formula & functional & remark & undoped Seebeck coefficient at 300 K [μV K⁻¹] & undoped Seebeck coefficient at 600 K [μV K⁻¹] & undoped Seebeck coefficient at 900 K [μV K⁻¹] \\
\hline
EuGe2-type barium silicide & r²SCAN + spin-orbit coupling & The undoped crystal's own electrons and holes change the coefficient by 10 μV/K or more up to 10²¹ per cm³ at 300 K, up to 10²¹ at 600 K and up to 10²¹ at 900 K, and the second set's often at heavier doping and lower temperature too. Those values, of which some even have their sign reversed, hang on the overlap, and on giving electrons and holes the same relaxation time. r2SCAN can close a real gap. HSE06 gives these bands no gap & -1 & -3 & -7 \\